Simulation summary

| Formula | Space group | Functional | Result |
|---|---|---|---|
| Sr3In2O5Se | P4/mmm | PBEsol | cell volume V (11 atoms) 188.9 Å³; volume per atom 17.18 Å³ |
| Al₂GaP₃ | Cm, #8 | PET-OMat-S+D3(BJ) (machine-learned potential) | volume of the unit cell (Z = 4) 485.5 Å³ |
| Be4N2HF | I-42m | r²SCAN+rVV10 | unit cell volume (Z = 2) 121.1 Å³; volume per atom 7.570 Å³ |
| GaNiRu₂ | P4/mmm, #123 | OFR2 | volume of the conventional unit cell (Z = 1) 50.56 Å³ |